crystal & symmetry & method & total magnetic moment per atom [Bohr magnetons per atom] \\
\hline
chromium manganese aluminum carbide (Cr$_2$Mn$_4$Al$_3$C$_3$) & C2/c, monoclinic & r²SCAN & 0.00 \\